Compound; Symmetry; System; Functional; Result
BiAgSr; P63mc; -; SevenNet-0 (machine-learned potential); lowest optical phonon at the zone centre (negative if imaginary) 37.29 cm⁻¹
monoclinic CBr4; C2/c; at 6 GPa; rVV10; lowest optical phonon at the zone centre (negative if imaginary) 26.98 cm⁻¹
BiCuRb2; Cmcm; -; DFT (r2SCAN); lowest optical phonon at the zone centre (negative if imaginary) 27.28 cm⁻¹
ZrSr6O8; Fm-3m; -; DFT-PBEsol; "lowest optical phonon at the zone centre (negative if imaginary) 68.63 cm⁻¹; mean electronic relative permittivity 3.698; mean lattice thermal conductivity at 300 K 4.564 W/(m K); mean lattice thermal conductivity at 300 K with a single isotope of each element 4.575 W/(m K); long-wavelength refractive index (mean over directions) 1.923; birefringence (extraordinary less ordinary index) 0.000"
SnHgCuAgS4; I-4; -; DFT (r2SCAN); "lowest optical phonon at the zone centre (negative if imaginary) 32.25 cm⁻¹; mean lattice thermal conductivity at 300 K 1.107 W/(m K); lattice thermal conductivity across the c axis at 300 K 1.218 W/(m K); mean lattice thermal conductivity at 300 K with a single isotope of each element 1.110 W/(m K)"
Be4CsP3; P4/mmm; +1% uniaxial deformation along [100]; DFT (r2SCAN); lowest optical phonon at the zone centre (negative if imaginary) 71.90 cm⁻¹
VGaO4; I-4; -; DFT-PBEsol; "lowest optical phonon at the zone centre (negative if imaginary) 64.85 cm⁻¹; mean electronic relative permittivity 2.856; long-wavelength refractive index (mean over directions) 1.690; birefringence (extraordinary less ordinary index) 0.008"
K2SnHfSe4; P2/m; -; PET-MAD-S 1.6 (machine-learned potential); lowest optical phonon at the zone centre (negative if imaginary) 56.36 cm⁻¹
InP; -; [110]–[001] shear strain: +3.6%; DFT (r2SCAN); lowest optical phonon at the zone centre (negative if imaginary) 292.0 cm⁻¹
Pd2Nb3; I4/mmm; -; PET-OMAD-S (machine-learned potential); lowest optical phonon at the zone centre (negative if imaginary) 87.53 cm⁻¹
InSc2SbO6; R3; -; DFT-PBEsol; "lowest optical phonon at the zone centre (negative if imaginary) 115.8 cm⁻¹; mean electronic relative permittivity 5.868; long-wavelength refractive index (mean over directions) 2.422; birefringence (extraordinary less ordinary index) -0.109"
Ga7P2As2Sb3; R3m; -; DFT (r2SCAN); lowest optical phonon at the zone centre (negative if imaginary) 32.07 cm⁻¹